DFT results

According to GGA-PBE, Mo3TaN4 in P-3m1 has a volume of the conventional unit cell (Z = 1) of 82.12 Å³.
According to rVV10, Al3Ga3TeSe2S3 in P31m has a cell volume (Z = 1) of 300.1 Å³ and a volume per atom of 25.01 Å³.
At the MACE-MPA-0+D3(BJ) (machine-learned potential) level, ilmenite SnCdO3 shows a unit cell volume (hexagonal axes) of 397.0 Å³, a number of atoms in the cell of 30 and a volume per atom of 13.23 Å³.
At the SevenNet-l3i5 (machine-learned potential) level, LiEuTeF in P4/nmm shows a conventional cell volume of 177.4 Å³ and a number of atoms in the cell of 8.